Calculated properties

Q: What does r2SCAN+rVV10 give for Na3CrPu2Te6 in C2/m?
A: The formation energy is -1.12 eV per atom.

Task: estimate the PBEsol result for Mn5FeCo6 in Cmmm, #65.
Answer: longitudinal speed of sound in a polycrystal 6.656 km/s, transverse speed of sound in a polycrystal 3.672 km/s and elastic Debye temperature 546.2 K

Q: What does r2SCAN+U give for donpeacorite (MgMnSi2O6)?
A: The electron effective mass is 0.47 electron masses.

Q: What does r²SCAN give for HfCuGa2 in Cmcm, #63?
A: The mean Bader basin volume (Hf) is 15.1 Å³, the mean Bader basin volume (Cu) is 14.4 Å³ and the mean Bader basin volume (Ga) is 16.5 Å³.

Task: estimate the r²SCAN result for Ag2HgSnS2Te2 in C2 (remark: doubtful: the gap is so narrow that the bands may be crossed or inverted).
Answer: calculated band gap 0.13 eV

Q: What does r2SCAN+rVV10 give for ZrTe2 in C2/m, #12?
A: The colour CIELAB (L*) is 72, the colour CIELAB (a*) is -3, the colour CIELAB (b*) is -1 and the colour CIELAB (C*) is 3.

Task: estimate the r²SCAN result for Ta8W2Ru in C2/m.
Answer: unscreened plasma energy of free electrons 5.11 eV, least unscreened plasma energy over polarisations 4.81 eV, lowest plasmon 23.38 eV, plasmonic quality −ε1/ε2 at 633 nm 0.08, sunlight absorbed by an opaque piece 36 % and daylight through a 10 nm film 17 %

Q: What does r2SCAN+U give for Rb2NaFeO3 in Cmme, #67?
A: The formation energy is -1.64 eV per atom.

Task: estimate the r²SCAN result for TiTa5W2 in I4/mmm.
Answer: formation energy -0.02 eV per atom

Q: What does r2SCAN+rVV10 give for As2Se2S in C2/m, #12?
A: The electron mass (along b) is 0.12 m_e, the electron mass (normal to the ab plane) is 0.18 m_e and the electron mass (along a) is 2.7 m_e.

Task: estimate the HSE06 result for chalcopyrite CuInSe2 in I-42d (+2.4% biaxial strain in the (110) plane, other dimensions held).
Answer: calculated band gap 0.72 eV
As measured, unstrained CuInSe2 (chalcopyrite, I-42d) has a band gap of 0.98 eV.

Q: What does r²SCAN give for Zr2PdZn16 in R3m, #160?
A: The states at the Fermi level per eV per atom of its element (Zr 4d) is 1.16, the states at the Fermi level per eV per atom of its element (Pd 4d) is 0.17 and the states at the Fermi level per eV per atom of its element (Zn 3d) is 0.007.

Q: What does r²SCAN give for t-Na3PS4?
A: The mean longitudinal polar phonon is 27 meV.

Task: estimate the r2SCAN+SOC result for n-type conduction in double perovskite La2MgGeO6.
Answer: Seebeck coefficient at 900 K (doping 1e+18 per cm³) -799 μV/K, Seebeck coefficient at 900 K (doping 1e+19 per cm³) -601 μV/K, Seebeck coefficient at 900 K (doping 1e+20 per cm³) -403 μV/K and Seebeck coefficient at 900 K (doping 1e+21 per cm³) -211 μV/K

Q: What does r2SCAN and r2SCAN+rVV10 give for GeSbF5 in P1, #1?
A: The electronic permittivity is 2.81, the ionic permittivity is 9.58, the refractive index is 1.68, the birefringence is 0.094, the reflectance below the gap is 0.064 and the electronic polarisability is 9.97 Å³ per formula unit.

Q: What does r²SCAN give for Ni5CuZn3 in P-62m?
A: The interband ε2 (0.5 eV) is 51, the interband ε2 (0.75 eV) is 45, the interband ε2 (1 eV) is 33, the interband ε2 (1.25 eV) is 29, the interband ε2 (1.5 eV) is 25 and the interband ε2 (2 eV) is 15.

Task: estimate the r2SCAN with HSE06 band edges result for a nitrogen dopant on an oxygen site in ordered In1.5Al0.5O3 in R-3, #148 (site 18f at 0.02 0.2 0.4).
Answer: transition level above valence band (0/-1) 2.10 eV and transition level below conduction band (0/-1) 1.23 eV

Q: What does PBEsol give for Ba3Au2P4 in C2/m, #12?
A: The lowest optical phonon at the zone centre (negative if imaginary) is 51.24 cm⁻¹.

Task: estimate the HSE06 result for the (001) surface of Pd2B in Pnnm (6.2 Å film) (remark: doubtful: it includes the strain energy of another functional's geometry).
Answer: surface energy 1.98 J/m²

Q: What does r2SCAN+rVV10 give for Pnma SrZnO2(001) on P21/c Bi2O3(010)?
A: The work of separation is 0.75 J/m², the shortest distance across is 2.27 Å and the interface dipole is 0.04 eV.

Task: estimate the r²SCAN result for Sr(ClO3)2 in Fdd2, #43.
Answer: powder d 0.28 pm/V, largest d with pump and harmonic polarised alike 0.55 pm/V and Miller ratio 0.074 pm/V

Q: What does r²SCAN give for PbZr3O8 in I-42m?
A: The calculated least direct gap with spin-orbit coupling is 2.73 eV.

Q: What does r2SCAN with HSE06 band edges give for a gadolinium dopant on a lithium site in LiBeN in P2_1/c, #14 (remark: further charges may be stable)?
A: The zero phonon line (hole capture at charge +1) is 2.83 eV.

Q: What does r2SCAN+rVV10 give for a tetragonal Ta2Si(211)/monoclinic Sr2Ru3O10(110) junction?
A: The work of separation is 5.66 J/m², the shortest distance across is 1.63 Å and the contact potential is -1.26 eV.

Q: What does r2SCAN+U give for CsIn2NpI6 in R3, #146?
A: The formation energy is -1.13 eV per atom.

Task: estimate the r²SCAN result for melt-quenched amorphous W0.45B0.32Ta0.23 (remark: a learned potential made the glass).
Answer: harmonic heat capacity (500 K) 0.181 J/(g K) and harmonic heat capacity (600 K) 0.185 J/(g K)

Q: What does r²SCAN give for Zr3RhPt2In2Al in Amm2, #38 (remark: metallic, and in good metals electrons carry most of the heat)?
A: The bulk over shear modulus is 2.41, the longitudinal sound speed is 4.78 km/s, the transverse sound speed is 2.47 km/s, the mean sound speed is 2.77 km/s, the Debye temperature is 310 K and the minimum lattice thermal conductivity is 0.77 W/(m K).

Q: What does r2SCAN with HSE06 band edges give for a silicon dopant on a boron site in heidornite (Na2Ca3B5O8(SO4)2(OH)2Cl) (site 8f at 0.17 0.01 0.82)?
A: The transition level above valence band (+1/-1) is 5.62 eV and the transition level below conduction band (+1/-1) is 1.89 eV.

Q: What does r²SCAN give for Ba2In2Ge2As in C2/m, #12?
A: The states at the Fermi level per eV per atom of its element (Ba 5d) is 0.16, the states at the Fermi level per eV per atom of its element (In 5s) is 0.11, the states at the Fermi level per eV per atom of its element (In 5p) is 0.21, the states at the Fermi level per eV per atom of its element (Ge 4s) is 0.021, the states at the Fermi level per eV per atom of its element (Ge 4p) is 0.26 and the states at the Fermi level per eV per atom of its element (As 4s) is 0.003.

Task: estimate the r2SCAN+rVV10 shifted to the HSE06 gap result for C16H15Br3S2 in P-1, #2.
Answer: refractive index at 589 nm (at 25° from a) 1.62, refractive index at 589 nm (at 24° from b) 2.02 and refractive index at 589 nm (at 46° from c) 2.25

Task: estimate the r2SCAN+rVV10 result for VSbP in I4/mmm, #139.
Answer: largest atomic moment 0.79 μB, magnetisation 0.00 T, size of the spin polarisation at Fermi level 0.00 % and lead of parallel spins over the best other order -15 meV per magnetic atom

Q: What does r2SCAN+rVV10 give for glassy Mg0.36Al0.33Si0.31Ox (remark: a learned potential made the glass)?
A: The density is 2.89 g/cm³.